TPSS gives tetragonal BaTiO3 (P4mm) (+2% biaxial strain in the (001) plane) a computed E_g^dir of 2.208 eV. In the lab, unstrained BaTiO3 (tetragonal, P4mm) shows a smallest direct gap of 3.05 eV (single crystal, 298 K, from k^2 extrapolation, optical absorption edge). HSE06@PBE gives hexagonal La2O3 (P-3m1) (at 2 GPa) a computed E_g^dir of 5.795 eV. As measured, La2O3 (C-form, Ia-3) has an optical gap of 5.6 eV (film, onset of strong absorption, UV absorption edge). hybrid DFT (HSE06) predicts that InN (F-43m) has a computed E_g^dir of 0.510 eV. In the lab, it shows a band gap of 0.61 eV (zincblende, direct). WC gives half-Heusler TiCoSb (+2.4% biaxial strain in the (001) plane, other dimensions held) a computed E_g^dir of 1.654 eV. GW (G0W0 from PBE) predicts that antifluorite Na2S has a computed E_g^dir of 4.085 eV. DFT (LDA) predicts that a 2D sheet of HfZr2Se6 (C2/m) (1 layer) has a computed E_g^dir of 0.362 eV. B3LYP gives YInAlN3 (P3m1) (-3% biaxial strain in the (0001) plane) a computed E_g^dir of 3.164 eV. WC+SOC predicts that BaMg2Sb2 (P-3m1) has a computed E_g^dir of 1.338 eV. B3LYP predicts that La2YLuO6 (P3m1) (-3% biaxial strain in the (0001) plane, other dimensions held) has a computed E_g^dir of 5.544 eV. HSE06@PBE gives 2H-LiNbS2 a computed E_g^dir of 2.135 eV. PW91 predicts that 3C-SiC (F-43m) has a computed E_g^dir of 4.761 eV. In experiments on it, the smallest direct gap is 6.0 eV (cubic, 300 K). HSE06@PBE gives Na2CaOF2 (P4/mmm) (+1% uniaxial strain along [001], other dimensions held) a computed E_g^dir of 3.781 eV.